[HSE06 + spin-orbit coupling] InP/In0.75Al0.25As0.5P0.5 on InP(001): conduction band offset ΔEc (positive if lower in InP) = 0.103 eV, valence band offset ΔEv (positive if lower in In₀.₇₅Al₀.₂₅As₀.₅P₀.₅) = -0.110 eV, calculated energy gap of InP = 1.38 eV, calculated energy gap of In₀.₇₅Al₀.₂₅As₀.₅P₀.₅ = 1.38 eV
[a dielectric-dependent hybrid + spin-orbit coupling] NaTaO3/KTaO3 on SrTiO3(001) (remark: this method failed a lab check: barrier for electrons): conduction band offset ΔEc (positive if lower in NaTaO₃) = -0.478 eV
[HSE06 + spin-orbit coupling] junction between Si and Si₀.₅Ge₀.₅, coherently strained to (001)-oriented Si: conduction band offset ΔEc (positive if lower in Si) = 0.180 eV, valence band offset ΔEv (positive if lower in Si₀.₅Ge₀.₅) = -0.522 eV, calculated energy gap of Si = 1.123 eV, calculated energy gap of Si₀.₅Ge₀.₅ = 0.781 eV; vs measured: the interface of Si with Si0.5Ge0.5: conduction band offset = 60 meV (in size, film, 298 K, superlattice layers thicker than critical thickness, approximate, I-V transport), valence band offset = 360 meV (Si0.5Ge0.5's edge is the higher, film, strained, on unstrained Si (y = 0), error 60 meV, in situ x-ray photoemission)
[HSE06 + spin-orbit coupling] junction between In₀.₃₇₅Ga₀.₆₂₅P₀.₄₃₇₅Sb₀.₅₆₂₅ and InAs, coherently strained to (001)-oriented GaSb: conduction band offset ΔEc (positive if lower in In₀.₃₇₅Ga₀.₆₂₅P₀.₄₃₇₅Sb₀.₅₆₂₅) = -0.596 eV, valence band offset ΔEv (positive if lower in InAs) = 0.328 eV, calculated energy gap of In₀.₃₇₅Ga₀.₆₂₅P₀.₄₃₇₅Sb₀.₅₆₂₅ = 0.531 eV, calculated energy gap of InAs = 0.263 eV
[HSE06 + spin-orbit coupling] junction between Al₀.₇₅Ga₀.₂₅N and Al₀.₉₃₇₅Ga₀.₀₆₂₅N, coherently strained to (0001)-oriented Al₀.₉₃₇₅Ga₀.₀₆₂₅N: conduction band offset ΔEc (positive if lower in Al₀.₇₅Ga₀.₂₅N) = 0.317 eV, calculated energy gap of Al₀.₇₅Ga₀.₂₅N = 5.013 eV, calculated energy gap of Al₀.₉₃₇₅Ga₀.₀₆₂₅N = 5.440 eV
[a dielectric-dependent hybrid + spin-orbit coupling] β-Al0.25Ga1.75O3/β-Al0.75In0.5Ga0.75O3 on β-Ga2O3(010): conduction band offset ΔEc (positive if lower in β-Al₀.₂₅Ga₁.₇₅O₃) = -0.264 eV, calculated energy gap of β-Al₀.₂₅Ga₁.₇₅O₃ = 5.240 eV, calculated energy gap of β-Al₀.₇₅In₀.₅Ga₀.₇₅O₃ = 4.960 eV
[a dielectric-dependent hybrid + spin-orbit coupling] Ca0.5Pb0.5Sn0.75Ti0.25O3/KNbO3 on Ca0.5Pb0.5Sn0.75Ti0.25O3(001) (remark: this method failed a lab check: barrier for electrons): conduction band offset ΔEc (positive if lower in Ca₀.₅Pb₀.₅Sn₀.₇₅Ti₀.₂₅O₃) = -1.578 eV
[a dielectric-dependent hybrid + spin-orbit coupling] junction between Sr₀.₅Pb₀.₅Hf₀.₅Ge₀.₅O₃ and NaTa₀.₇₅Nb₀.₂₅O₃, coherently strained to (001)-oriented SrTiO₃ (remark: this method failed a lab check: barrier for electrons): conduction band offset ΔEc (positive if lower in Sr₀.₅Pb₀.₅Hf₀.₅Ge₀.₅O₃) = -1.149 eV
[HSE06 + spin-orbit coupling] AlAs/In0.5Al0.125Ga0.375As on In0.375Al0.625As(001): conduction band offset ΔEc (positive if lower in AlAs) = -0.465 eV, valence band offset ΔEv (positive if lower in In₀.₅Al₀.₁₂₅Ga₀.₃₇₅As) = -0.400 eV, calculated energy gap of AlAs = 1.74 eV, calculated energy gap of In₀.₅Al₀.₁₂₅Ga₀.₃₇₅As = 0.874 eV
[HSE06 + spin-orbit coupling] junction between In₀.₆₂₅Al₀.₃₇₅P and AlP₀.₆₂₅Sb₀.₃₇₅, coherently strained to (001)-oriented GaAs: conduction band offset ΔEc (positive if lower in In₀.₆₂₅Al₀.₃₇₅P) = -0.242 eV, valence band offset ΔEv (positive if lower in AlP₀.₆₂₅Sb₀.₃₇₅) = -0.645 eV, calculated energy gap of In₀.₆₂₅Al₀.₃₇₅P = 2.185 eV, calculated energy gap of AlP₀.₆₂₅Sb₀.₃₇₅ = 1.298 eV
[HSE06 + spin-orbit coupling] junction between Al₀.₆₂₅Ga₀.₃₇₅N and Al₀.₉₃₇₅Ga₀.₀₆₂₅N, coherently strained to (0001)-oriented GaN: conduction band offset ΔEc (positive if lower in Al₀.₆₂₅Ga₀.₃₇₅N) = 0.492 eV, calculated energy gap of Al₀.₆₂₅Ga₀.₃₇₅N = 4.310 eV, calculated energy gap of Al₀.₉₃₇₅Ga₀.₀₆₂₅N = 4.930 eV
[HSE06 + spin-orbit coupling] junction between InAs₀.₄₃₇₅P₀.₅₆₂₅ and InAs, coherently strained to (001)-oriented InAs: conduction band offset ΔEc (positive if lower in InAs₀.₄₃₇₅P₀.₅₆₂₅) = -0.254 eV, valence band offset ΔEv (positive if lower in InAs) = -0.133 eV, calculated energy gap of InAs₀.₄₃₇₅P₀.₅₆₂₅ = 0.687 eV, calculated energy gap of InAs = 0.300 eV
[HSE06 + spin-orbit coupling] junction between In₀.₅Ga₀.₅As and In₀.₈₁₂₅Ga₀.₁₈₇₅As₀.₅P₀.₅, coherently strained to (001)-oriented InP: conduction band offset ΔEc (positive if lower in In₀.₅Ga₀.₅As) = 0.106 eV, valence band offset ΔEv (positive if lower in In₀.₈₁₂₅Ga₀.₁₈₇₅As₀.₅P₀.₅) = 0.180 eV, calculated energy gap of In₀.₅Ga₀.₅As = 0.652 eV, calculated energy gap of In₀.₈₁₂₅Ga₀.₁₈₇₅As₀.₅P₀.₅ = 0.938 eV
[a dielectric-dependent hybrid + spin-orbit coupling] PbHfO3/SrZr0.75Ti0.25O3 on PbHfO3(001) (remark: this method failed a lab check: barrier for electrons): conduction band offset ΔEc (positive if lower in PbHfO₃) = 0.173 eV
[HSE06 + spin-orbit coupling] junction between Al₀.₃₁₂₅Ga₀.₆₈₇₅As and Al₀.₁₈₇₅Ga₀.₈₁₂₅As, coherently strained to (110)-oriented GaAs: conduction band offset ΔEc (positive if lower in Al₀.₃₁₂₅Ga₀.₆₈₇₅As) = -0.121 eV, valence band offset ΔEv (positive if lower in Al₀.₁₈₇₅Ga₀.₈₁₂₅As) = -0.064 eV, calculated energy gap of Al₀.₃₁₂₅Ga₀.₆₈₇₅As = 1.719 eV, calculated energy gap of Al₀.₁₈₇₅Ga₀.₈₁₂₅As = 1.534 eV
[HSE06 + spin-orbit coupling] Si0.875Ge0.125/Ge on Si(001): conduction band offset ΔEc (positive if lower in Si₀.₈₇₅Ge₀.₁₂₅) = 0.361 eV, valence band offset ΔEv (positive if lower in Ge) = -0.928 eV, calculated energy gap of Si₀.₈₇₅Ge₀.₁₂₅ = 1.022 eV, calculated energy gap of Ge = 0.455 eV
[HSE06 + spin-orbit coupling] CdS/ZnSe0.8125Te0.1875 on InP(001): conduction band offset ΔEc (positive if lower in CdS) = 0.672 eV, valence band offset ΔEv (positive if lower in ZnSe₀.₈₁₂₅Te₀.₁₈₇₅) = -0.895 eV, calculated energy gap of CdS = 2.092 eV, calculated energy gap of ZnSe₀.₈₁₂₅Te₀.₁₈₇₅ = 1.869 eV
[HSE06 + spin-orbit coupling] junction between Ge and Hg₀.₃₁₂₅Zn₀.₆₈₇₅S₀.₇₅Te₀.₂₅, coherently strained to (110)-oriented Ge (remark: this method failed a lab check: barrier for electrons): conduction band offset ΔEc (positive if lower in Ge) = -0.366 eV
[HSE06 + spin-orbit coupling] junction between Si₀.₇₁₈₇₅Ge₀.₂₈₁₂₅ and Si₀.₈₇₅Ge₀.₁₂₅, coherently strained to (001)-oriented Si₀.₇₅Ge₀.₂₅: conduction band offset ΔEc (positive if lower in Si₀.₇₁₈₇₅Ge₀.₂₈₁₂₅) = -0.130 eV, valence band offset ΔEv (positive if lower in Si₀.₈₇₅Ge₀.₁₂₅) = 0.111 eV, calculated energy gap of Si₀.₇₁₈₇₅Ge₀.₂₈₁₂₅ = 1.016 eV, calculated energy gap of Si₀.₈₇₅Ge₀.₁₂₅ = 0.997 eV
[a dielectric-dependent hybrid + spin-orbit coupling] junction between β-Al₀.₅Ga₁.₅O₃ and β-AlGaO₃, coherently strained to (2̄01)-oriented β-Al₀.₅Ga₁.₅O₃: conduction band offset ΔEc (positive if lower in β-Al₀.₅Ga₁.₅O₃) = 0.506 eV, calculated energy gap of β-Al₀.₅Ga₁.₅O₃ = 5.554 eV, calculated energy gap of β-AlGaO₃ = 6.225 eV
[HSE06 + spin-orbit coupling] AlP/Si0.03125Ge0.96875 on ZnS0.5Se0.5(110) (remark: this method failed a lab check: barrier for electrons): conduction band offset ΔEc (positive if lower in AlP) = 0.252 eV
[HSE06 + spin-orbit coupling] junction between Al₀.₈₇₅Ga₀.₁₂₅As₀.₅Sb₀.₅ and GaAs₀.₅₆₂₅Sb₀.₄₃₇₅, coherently strained to (001)-oriented InP: conduction band offset ΔEc (positive if lower in Al₀.₈₇₅Ga₀.₁₂₅As₀.₅Sb₀.₅) = -0.489 eV, valence band offset ΔEv (positive if lower in GaAs₀.₅₆₂₅Sb₀.₄₃₇₅) = -0.379 eV, calculated energy gap of Al₀.₈₇₅Ga₀.₁₂₅As₀.₅Sb₀.₅ = 1.558 eV, calculated energy gap of GaAs₀.₅₆₂₅Sb₀.₄₃₇₅ = 0.690 eV
[a dielectric-dependent hybrid + spin-orbit coupling] junction between La₀.₅Bi₀.₅Al₀.₇₅Sc₀.₂₅O₃ and LaAlO₃, coherently strained to (001)-oriented La₀.₅Bi₀.₅Al₀.₇₅Sc₀.₂₅O₃ (remark: this method failed a lab check: barrier for electrons): conduction band offset ΔEc (positive if lower in La₀.₅Bi₀.₅Al₀.₇₅Sc₀.₂₅O₃) = 1.254 eV
[a dielectric-dependent hybrid + spin-orbit coupling] junction between Ca₀.₅Pb₀.₅Hf₀.₅Ti₀.₅O₃ and BaZr₀.₂₅Ti₀.₇₅O₃, coherently strained to (001)-oriented Ca₀.₅Pb₀.₅Hf₀.₅Ti₀.₅O₃ (remark: this method failed a lab check: barrier for electrons): conduction band offset ΔEc (positive if lower in Ca₀.₅Pb₀.₅Hf₀.₅Ti₀.₅O₃) = -0.836 eV
[HSE06 + spin-orbit coupling] ZnSe/MgS on MgS(001): conduction band offset ΔEc (positive if lower in ZnSe) = 0.579 eV, valence band offset ΔEv (positive if lower in MgS) = 1.637 eV, calculated energy gap of ZnSe = 2.323 eV, calculated energy gap of MgS = 4.539 eV
[HSE06 + spin-orbit coupling] In0.0625Al0.9375As/GaAs0.6875Sb0.3125 on GaAs(001): conduction band offset ΔEc (positive if lower in In₀.₀₆₂₅Al₀.₉₃₇₅As) = -0.027 eV, valence band offset ΔEv (positive if lower in GaAs₀.₆₈₇₅Sb₀.₃₁₂₅) = -0.987 eV, calculated energy gap of In₀.₀₆₂₅Al₀.₉₃₇₅As = 1.923 eV, calculated energy gap of GaAs₀.₆₈₇₅Sb₀.₃₁₂₅ = 0.909 eV
[HSE06 + spin-orbit coupling] junction between GaAs and Al₀.₈₁₂₅Ga₀.₁₈₇₅As₀.₅P₀.₅, coherently strained to (001)-oriented GaAs: conduction band offset ΔEc (positive if lower in GaAs) = -0.037 eV, valence band offset ΔEv (positive if lower in Al₀.₈₁₂₅Ga₀.₁₈₇₅As₀.₅P₀.₅) = 0.640 eV, calculated energy gap of GaAs = 1.304 eV, calculated energy gap of Al₀.₈₁₂₅Ga₀.₁₈₇₅As₀.₅P₀.₅ = 1.907 eV
[HSE06 + spin-orbit coupling] junction between AlAs₀.₁₂₅Sb₀.₈₇₅ and Al₀.₈₇₅Ga₀.₁₂₅Sb, coherently strained to (001)-oriented GaSb: conduction band offset ΔEc (positive if lower in AlAs₀.₁₂₅Sb₀.₈₇₅) = 0.012 eV, valence band offset ΔEv (positive if lower in Al₀.₈₇₅Ga₀.₁₂₅Sb) = -0.126 eV, calculated energy gap of AlAs₀.₁₂₅Sb₀.₈₇₅ = 1.508 eV, calculated energy gap of Al₀.₈₇₅Ga₀.₁₂₅Sb = 1.394 eV
[HSE06 + spin-orbit coupling] Hg0.4375Mg0.5625S0.75Te0.25/MgSe0.9375Te0.0625 on InP(001): conduction band offset ΔEc (positive if lower in Hg₀.₄₃₇₅Mg₀.₅₆₂₅S₀.₇₅Te₀.₂₅) = 1.134 eV, valence band offset ΔEv (positive if lower in MgSe₀.₉₃₇₅Te₀.₀₆₂₅) = 0.576 eV, calculated energy gap of Hg₀.₄₃₇₅Mg₀.₅₆₂₅S₀.₇₅Te₀.₂₅ = 1.474 eV, calculated energy gap of MgSe₀.₉₃₇₅Te₀.₀₆₂₅ = 3.183 eV
[HSE06 + spin-orbit coupling] junction between In₀.₈₇₅Al₀.₁₂₅P and MgS, coherently strained to (110)-oriented In₀.₂₅Ga₀.₇₅As (remark: this method failed a lab check: barrier for electrons): conduction band offset ΔEc (positive if lower in In₀.₈₇₅Al₀.₁₂₅P) = 0.550 eV
[HSE06 + spin-orbit coupling] junction between Si₀.₀₆₂₅Ge₀.₉₃₇₅ and Si₀.₈₇₅Ge₀.₀₃₁₂₅Sn₀.₀₉₃₇₅, coherently strained to (001)-oriented Si: conduction band offset ΔEc (positive if lower in Si₀.₀₆₂₅Ge₀.₉₃₇₅) = -0.383 eV, valence band offset ΔEv (positive if lower in Si₀.₈₇₅Ge₀.₀₃₁₂₅Sn₀.₀₉₃₇₅) = 0.563 eV, calculated energy gap of Si₀.₀₆₂₅Ge₀.₉₃₇₅ = 0.498 eV, calculated energy gap of Si₀.₈₇₅Ge₀.₀₃₁₂₅Sn₀.₀₉₃₇₅ = 0.678 eV
[HSE06 + spin-orbit coupling] junction between Ge and GaAs, coherently strained to (110)-oriented Ge (remark: this method failed a lab check: barrier for electrons): conduction band offset ΔEc (positive if lower in Ge) = 0.008 eV; vs measured: the interface of GaAs with Ge: conduction band offset = 0.15 eV (in size, p-Ge on n- or p-GaAs, current-voltage)